CuSi2BAs4 [I-4] by DFT-r2SCAN → theoretical smallest direct gap 0.54 eV
CaVHO2 [P4/mmm] by r2SCAN fit to orders, Monte Carlo → Néel temperature from energy mapping 453 K